Y9Ir7 in No. 148 by r2SCAN → unit-cell volume (hexagonal axes, Z = 3) 1064 Å³